Q: What does r²SCAN give for hexagonal Ga<sub>3</sub>RuLa<sub>3</sub>Ge<sub>2</sub> in P-62m?
A: The absorption cross section per unit volume of a small sphere in water from 400 to 700 nm is 9.4 μm²/μm³ and the absorption cross section per unit volume of a small sphere in water from 700 to 1350 nm is 3.7 μm²/μm³.

Q: What does r²SCAN give for hexagonal SnSc<sub>3</sub>Li<sub>3</sub>Ge<sub>2</sub> in P-62m?
A: The absorption cross section per unit volume of a small sphere in water from 400 to 700 nm is 14 μm²/μm³ and the absorption cross section per unit volume of a small sphere in water from 700 to 1350 nm is 3.3 μm²/μm³.

Task: estimate the r²SCAN result for orthorhombic ZnBa<sub>2</sub>Si<sub>3</sub> in Fmmm.
Answer: absorption cross section per unit volume of a small sphere in water from 400 to 700 nm 11 μm²/μm³ and absorption cross section per unit volume of a small sphere in water from 700 to 1350 nm 8.9 μm²/μm³

Q: What does r²SCAN give for Ba2PdO2F2 in I4/mmm?
A: The absorption cross section per unit volume of a small sphere in water from 400 to 700 nm is 3.5 μm²/μm³ and the absorption cross section per unit volume of a small sphere in water from 700 to 1350 nm is 6.6 μm²/μm³.

Q: What does r²SCAN give for trigonal Al<sub>4</sub>Zn<sub>7</sub>Ag in P-3m1?
A: The absorption cross section per unit volume of a small sphere in water from 400 to 700 nm is 5.4 μm²/μm³ and the absorption cross section per unit volume of a small sphere in water from 700 to 1350 nm is 1.0 μm²/μm³.

Task: estimate the r²SCAN result for Li4Ag4Al in I4/mmm.
Answer: absorption cross section per unit volume of a small sphere in water from 400 to 700 nm 26 μm²/μm³ and absorption cross section per unit volume of a small sphere in water from 700 to 1350 nm 2.7 μm²/μm³

Task: estimate the r²SCAN result for tetragonal ZnRu<sub>4</sub>Y<sub>5</sub> in P4/mmm.
Answer: absorption cross section per unit volume of a small sphere in water from 400 to 700 nm 19 μm²/μm³ and absorption cross section per unit volume of a small sphere in water from 700 to 1350 nm 7.8 μm²/μm³

Q: What does r²SCAN give for Er6Cu16Al7 in Fm-3m?
A: The absorption cross section per unit volume of a small sphere in water from 400 to 700 nm is 22 μm²/μm³ and the absorption cross section per unit volume of a small sphere in water from 700 to 1350 nm is 4.0 μm²/μm³.

Q: What does r2SCAN+rVV10 give for In2SnSe4 in C2/m?
A: The absorption cross section per unit volume of a small sphere in water from 400 to 700 nm is 6.8 μm²/μm³ and the absorption cross section per unit volume of a small sphere in water from 700 to 1350 nm is 2.9 μm²/μm³.

Task: estimate the r²SCAN result for Ca2Cu4ZnGe3 in P-4m2.
Answer: absorption cross section per unit volume of a small sphere in water from 400 to 700 nm 28 μm²/μm³ and absorption cross section per unit volume of a small sphere in water from 700 to 1350 nm 5.3 μm²/μm³

Q: What does r²SCAN give for orthorhombic PdZr<sub>3</sub>N in Cmcm?
A: The absorption cross section per unit volume of a small sphere in water from 400 to 700 nm is 20 μm²/μm³ and the absorption cross section per unit volume of a small sphere in water from 700 to 1350 nm is 4.9 μm²/μm³.

Q: What does r²SCAN give for monoclinic ordered AgGa<sub>0.5</sub>Al<sub>1.5</sub> in P2<sub>1</sub>/m?
A: The absorption cross section per unit volume of a small sphere in water from 400 to 700 nm is 8.4 μm²/μm³ and the absorption cross section per unit volume of a small sphere in water from 700 to 1350 nm is 2.8 μm²/μm³.

Task: estimate the r²SCAN result for tetragonal InNi<sub>2</sub>Ti<sub>2</sub> in P4/mbm.
Answer: absorption cross section per unit volume of a small sphere in water from 400 to 700 nm 13 μm²/μm³ and absorption cross section per unit volume of a small sphere in water from 700 to 1350 nm 4.2 μm²/μm³

Task: estimate the r²SCAN result for tetragonal Zr<sub>2</sub>HfScO in P4/mmm.
Answer: absorption cross section per unit volume of a small sphere in water from 400 to 700 nm 16 μm²/μm³ and absorption cross section per unit volume of a small sphere in water from 700 to 1350 nm 5.1 μm²/μm³

Q: What does r²SCAN give for monoclinic AuPd<sub>4</sub>Se in C2/c?
A: The absorption cross section per unit volume of a small sphere in water from 400 to 700 nm is 18 μm²/μm³ and the absorption cross section per unit volume of a small sphere in water from 700 to 1350 nm is 4.6 μm²/μm³.

Task: estimate the r²SCAN result for orthorhombic Ga<sub>3</sub>ZnTi<sub>2</sub> in Cmmm.
Answer: absorption cross section per unit volume of a small sphere in water from 400 to 700 nm 12 μm²/μm³ and absorption cross section per unit volume of a small sphere in water from 700 to 1350 nm 5.6 μm²/μm³

Q: What does r²SCAN give for trigonal In<sub>2</sub>Nb<sub>3</sub>TiC<sub>2</sub> in P3m1?
A: The absorption cross section per unit volume of a small sphere in water from 400 to 700 nm is 11 μm²/μm³ and the absorption cross section per unit volume of a small sphere in water from 700 to 1350 nm is 5.3 μm²/μm³.

Q: What does r²SCAN give for orthorhombic Ga<sub>3</sub>Ag<sub>2</sub>Y<sub>3</sub> in Cmcm?
A: The absorption cross section per unit volume of a small sphere in water from 400 to 700 nm is 22 μm²/μm³ and the absorption cross section per unit volume of a small sphere in water from 700 to 1350 nm is 6.3 μm²/μm³.

Q: What does r²SCAN give for tetragonal VTi<sub>3</sub>C<sub>4</sub> in I4/mmm?
A: The absorption cross section per unit volume of a small sphere in water from 400 to 700 nm is 10 μm²/μm³ and the absorption cross section per unit volume of a small sphere in water from 700 to 1350 nm is 5.8 μm²/μm³.

Q: What does r2SCAN+rVV10 give for MgGaBi in Pnma?
A: The absorption cross section per unit volume of a small sphere in water from 400 to 700 nm is 10 μm²/μm³ and the absorption cross section per unit volume of a small sphere in water from 700 to 1350 nm is 2.0 μm²/μm³.

Task: estimate the r²SCAN result for Zr6NiS2 in P-62m.
Answer: absorption cross section per unit volume of a small sphere in water from 400 to 700 nm 14 μm²/μm³ and absorption cross section per unit volume of a small sphere in water from 700 to 1350 nm 3.8 μm²/μm³

Task: estimate the r²SCAN result for orthorhombic V<sub>2</sub>CaB<sub>6</sub> in Immm.
Answer: absorption cross section per unit volume of a small sphere in water from 400 to 700 nm 17 μm²/μm³ and absorption cross section per unit volume of a small sphere in water from 700 to 1350 nm 6.0 μm²/μm³

Task: estimate the r²SCAN result for tetragonal GaTi<sub>3</sub>C in P4/mbm.
Answer: absorption cross section per unit volume of a small sphere in water from 400 to 700 nm 11 μm²/μm³ and absorption cross section per unit volume of a small sphere in water from 700 to 1350 nm 4.7 μm²/μm³

Task: estimate the r²SCAN result for orthorhombic AlCu<sub>5</sub> in Amm2.
Answer: absorption cross section per unit volume of a small sphere in water from 400 to 700 nm 21 μm²/μm³ and absorption cross section per unit volume of a small sphere in water from 700 to 1350 nm 2.2 μm²/μm³

Q: What does r²SCAN give for tetragonal GaTiSc<sub>2</sub>C in P4/mmm?
A: The absorption cross section per unit volume of a small sphere in water from 400 to 700 nm is 11 μm²/μm³ and the absorption cross section per unit volume of a small sphere in water from 700 to 1350 nm is 2.8 μm²/μm³.

Q: What does r²SCAN give for tetragonal BiSnSr<sub>4</sub> in P4/mmm?
A: The absorption cross section per unit volume of a small sphere in water from 400 to 700 nm is 9.7 μm²/μm³ and the absorption cross section per unit volume of a small sphere in water from 700 to 1350 nm is 2.3 μm²/μm³.

Task: estimate the r²SCAN result for HfNiRhSn in F-43m.
Answer: absorption cross section per unit volume of a small sphere in water from 400 to 700 nm 12 μm²/μm³ and absorption cross section per unit volume of a small sphere in water from 700 to 1350 nm 7.0 μm²/μm³

Task: estimate the r²SCAN result for tetragonal V<sub>2</sub>Hf in I4/mmm.
Answer: absorption cross section per unit volume of a small sphere in water from 400 to 700 nm 13 μm²/μm³ and absorption cross section per unit volume of a small sphere in water from 700 to 1350 nm 5.9 μm²/μm³

Task: estimate the r²SCAN result for orthorhombic ZnRh<sub>2</sub>Y<sub>2</sub> in Immm.
Answer: absorption cross section per unit volume of a small sphere in water from 400 to 700 nm 15 μm²/μm³ and absorption cross section per unit volume of a small sphere in water from 700 to 1350 nm 6.4 μm²/μm³

Q: What does r²SCAN give for hexagonal Zn<sub>15</sub>Pd in P-6m2?
A: The absorption cross section per unit volume of a small sphere in water from 400 to 700 nm is 6.5 μm²/μm³ and the absorption cross section per unit volume of a small sphere in water from 700 to 1350 nm is 3.5 μm²/μm³.

Task: estimate the r²SCAN result for tetragonal Pt<sub>4</sub>NiY<sub>2</sub>Si<sub>3</sub> in P-4m2.
Answer: absorption cross section per unit volume of a small sphere in water from 400 to 700 nm 21 μm²/μm³ and absorption cross section per unit volume of a small sphere in water from 700 to 1350 nm 6.6 μm²/μm³

Q: What does r²SCAN give for rhombohedral PdRh<sub>3</sub>Sc<sub>4</sub> in R-3m?
A: The absorption cross section per unit volume of a small sphere in water from 400 to 700 nm is 23 μm²/μm³ and the absorption cross section per unit volume of a small sphere in water from 700 to 1350 nm is 7.0 μm²/μm³.